When CsTlPb₂Br₆ in No. 146 is calculated with r2SCAN shifted to the HSE06 gap with spin–orbit coupling, the ordinary index n_o at 589 nm (E ⊥ c) is 2.43 and the index of refraction along c at a wavelength of 589 nm is 2.38.

When CaLaAuTe₃ in No. 11 is calculated with r2SCAN+rVV10, the closest Au–Te contact distance is 2.78 angstrom, the closest La–Te contact distance is 3.15 angstrom and the closest Ca–Te contact distance is 3.20 angstrom.

We ran r2SCAN+rVV10 on SnGe2Br6 in P-3m1 and found that its avg. Bader charge (Sn) is 1.15 e, its avg. Bader charge (Ge) is 1.00 e and its avg. Bader charge (Br) is -0.53 e.

We ran DFT-r2SCAN on Ca₂LaTaN₄ in No. 31 (temperature: 300 K) and found that its a-axis κ_ph within one 100 nm crystallite is 5.8 W/m·K, its lattice thermal conductivity along the b axis within a single 100 nm grain is 3.2 W/m·K and its c-axis κ_ph within one 100 nm crystallite is 6.7 W/m·K.

We ran DFT-r2SCAN on HgGa₄As₄Se in No. 160 and found that its volume per atom is 23.9 Å³ per atom.

We ran DFT-r2SCAN on LaGaOS₂ in No. 29 (temperature: 300 K) and found that its median mean free path of heat-carrying phonons is 43 nm, its v_median of heat-carrying phonons is 2.4 km/s and its thermal-conductivity-weighted median phonon lifetime is 17 ps.

When CdGa4Bi4Te in R3m is calculated with PET-OMat-S+D3(BJ) (machine-learned potential), the ΔH_f is 0.02 eV/atom.

When Pr2ZrS5 in Pnma is calculated with DFT-r2SCAN, the bulk/shear modulus ratio is 1.94, the speed of longitudinal sound waves is 5.25 km/s, the transverse speed of sound is 2.90 km/s, the mean acoustic wave velocity is 3.23 km/s, the θ_D is 344 K and the κ_L,min is 0.78 W/m·K.

When Pu(SO4)(TeO3) in P21/c is calculated with r2SCAN+rVV10, the hole effective mass m_h* at 7° from [001] is 5.3 m_0, the m_h* (∥ b) is 15 m_0 and the hole effective mass at 7° from the normal to the bc plane is 24 m_0.

When a Mo₅Si₃(101) (I4/mcm) contact to TlF(100) (Pbcm) is calculated with r2SCAN+rVV10 with HSE06 band edges (remark: this method failed a lab check: a barrier's change between two metals on one substrate), the n-type Schottky barrier height is 0.36 eV and the p-type Schottky barrier height is 3.13 eV.

We ran r2SCAN+rVV10 on Tl₃CeAc₂Te₆ in No. 12 and found that its magnetic moment at the Ce site is 1.05 Bohr magnetons.

When an interstitial H atom in Cs₃Pr₂PmS₆ in No. 12 (defect formation energy minimized over growth conditions) is calculated with r2SCAN+rVV10 with HSE06 band edges, the formation energy E_f of the defect with charge +1 for a Fermi level at the top of the valence band is -0.20 eV and the formation energy E_f of the defect with charge -1 for a Fermi level at the top of the valence band is 3.94 eV.

We ran r2SCAN+rVV10 and r2SCAN on P₂Se₃ in No. 14 and found that its α_e is 0.400, its polaron binding energy for electrons is 11 meV, its valence-band Fröhlich constant is 0.495, its polaron binding energy for holes is 13 meV and its average ħω_LO is 27 meV.

When a (0001)-oriented AlGeSe surface in No. 166 is calculated with r2SCAN+rVV10, the surface ionisation energy is 4.55 eV.

We ran DFT-r2SCAN on Cd₃AsClI₂ in No. 6 and found that its orientationally averaged effective hole mass (harmonic average) is 0.298 m_0.

We ran DFT-r2SCAN on CoInCrS3 in P21/m and found that its EFG V_zz (Co) is 5.34 ×10²¹ V/m², its Co-site field-gradient asymmetry parameter is 0.49, its absolute value of eQV_zz/h at the cobalt nucleus is 54.3 MHz, its highest pure quadrupole resonance frequency of cobalt is 11.3 MHz, its EFG V_zz (In) is 3.90 ×10²¹ V/m² and its In-site field-gradient asymmetry parameter is 0.87.

When Mg₃NbIr₄ in No. 123 is calculated with DFT-r2SCAN, the bulk modulus K is 188 GPa.

We ran r2SCAN+rVV10 on Fm-3m Ag(110) on Pnma PbBi2S4(100) (remark: this method failed a lab check: work of separation) and found that its work of separation W_sep is 0.977 J m-2.

When In3BiTe in P21/m is calculated with r2SCAN+rVV10, the magnetization M is 0.00 μB/atom.

When B substituting for Ga next to Sc substituting for Ga in GaN is calculated with DFT-r2SCAN, the binding energy for (B_Ga-Sc_Ga)⁺ formed from B_Ga⁺ + Sc_Ga⁰ (isolated defects minus complex) is 0.47 eV and the binding energy for (B_Ga-Sc_Ga)⁰ formed from B_Ga⁰ + Sc_Ga⁰ (isolated defects minus complex) is 0.14 eV.

When BaSrMgBi₂ in No. 36 is calculated with r2SCAN+rVV10, the ΔE_hull is 0.0 meV/atom, the cohesive energy of the solid is 3.24 eV/atom, the crystallographic density D_x is 6.00 g cm⁻³ and the energy of formation including the spin-orbit interaction is -1.001 eV/atom.

We ran DFT-HSE06 on Ce substituting for La in O-La glass (40 at.% La, balance O) (remark: this method missed its lab check; a learned potential made the glass) and found that its σ of the vertical level E − E_V over sites, q = +1 → 0 is 0.09 eV and its σ of the vertical level E − E_V over sites, q = 0 → +1 is 0.20 eV.

We ran DFT-r2SCAN on ScIn in No. 123 and found that its Sc 3d PDOS at E_F (states/eV/Sc atom) is 0.82, its In 5s PDOS at E_F (states/eV/In atom) is 0.019 and its In 5p PDOS at E_F (states/eV/In atom) is 0.17.

When Rh₃PtIn₄ in No. 139 is calculated with DFT-r2SCAN, the EFG V_zz (In) is -2.09 ×10²¹ V/m², the In-site field-gradient asymmetry parameter is 0.56, the absolute value of eQV_zz/h at the indium nucleus is 39.1 MHz and the highest pure quadrupole resonance frequency of indium is 6.35 MHz.

We ran DFT-HSE06 on AuCrSe4 in P2/m and found that its calculated band gap E_g is 0.61 eV.

When F on O's site in HfZrO4 in P21 (site 2a at 0.43 0.14 0.37) is calculated with r2SCAN with HSE06 band edges, the full width at half maximum of the emission band at 300 K for hole capture at charge 0 is 0.59 eV.

When Fe₂CoPt₃ in No. 65 is calculated with DFT-r2SCAN, the bulk modulus K is 219 GPa.

We ran r2SCAN with spin–orbit coupling on electrons in C2H6Ag2N12 in C2/c (remark: The undoped crystal's own electrons and holes change the coefficient by 10 μV/K or more up to 10¹⁹ per cm³ at 600 K and up to 10²⁰ at 900 K, and the second set's often at heavier doping and lower temperature too. Those values, of which some even have their sign reversed, hang on the gap, and on giving electrons and holes the same relaxation time. r2SCAN usually makes a gap too narrow. HSE06 gives these bands a gap of 1.70 eV; The electrons are so heavy that they may hop rather than move in bands, which the calculation assumes) and found that its thermoelectric power at 300 K and a carrier density of 1e+18 cm⁻³ is -738 μV K⁻¹, its thermoelectric power at 300 K and a carrier density of 1e+19 cm⁻³ is -540 μV K⁻¹, its thermoelectric power at 300 K and a carrier density of 1e+20 cm⁻³ is -341 μV K⁻¹ and its thermoelectric power at 300 K and a carrier density of 1e+21 cm⁻³ is -139 μV K⁻¹.

When SrRh₄B₄ in No. 86 is calculated with DFT-r2SCAN, the volume per atom is 12.7 Å³ per atom.

We ran DFT-r2SCAN on VP₂ in No. 12 and found that its calculated band gap E_g is 0.00 eV.

When Cs₂PaI₅Cl in No. 107 is calculated with r2SCAN+rVV10 shifted to the HSE06 gap, the long-wavelength refractive index is 1.84, the high-frequency relative permittivity is 3.37, the index of refraction n for 589 nm light is 1.88, the optical birefringence (λ → ∞) is 0.024, the birefringence at 589 nm is 0.027 and the Abbe's number is 30.

We ran DFT-r2SCAN on NbPt₂Cu in No. 123 and found that its Nb 4d PDOS at E_F (states/eV/Nb atom) is 1.00, its Pt 5d PDOS at E_F (states/eV/Pt atom) is 0.45 and its Cu 3d PDOS at E_F (states/eV/Cu atom) is 0.21.